Calculations on Pd6VZr (P4/mmm, tetragonal) with r2SCAN meta-GGA yield a magnetic moment of 0.21 μB/atom.